Simulation summary

- BaSrO2 [P4/mmm]: DFT (r2SCAN) maximum zone-centre phonon frequency ω_max of the modelled cell 378.7 cm-1
- Rb2CuAuO4 [Amm2]: DFT (r2SCAN) maximum zone-centre phonon frequency ω_max of the modelled cell 643.9 cm-1, alloy formation enthalpy from the Cmcm parent compounds RbCuO2 and RbAuO2 12.08 meV atom⁻¹
- CdHg5Te6 [P31m, No. 157]: DFT (r2SCAN) maximum zone-centre phonon frequency ω_max of the modelled cell 144.1 cm-1, alloy formation enthalpy from the P63mc parent compounds CdTe and HgTe 2.570 meV atom⁻¹
- CaMnRhAs2 [F222, No. 22]: PET-OMat-S (machine-learned potential) maximum zone-centre phonon frequency ω_max of the modelled cell 279.9 cm-1
- Ni3PdIn8 [Pm-3m, No. 221]: DFT (r2SCAN) maximum zone-centre phonon frequency ω_max of the modelled cell 189.6 cm-1, alloy formation enthalpy from the Fm-3m parent compounds PdIn2 and NiIn2 2.509 meV atom⁻¹